DFT results

Q: What does PBEsol+SOC give for Ba2NiO6Pt (Fm-3m, #225)?
A: The magnetic moment is 3.51 μB per formula unit.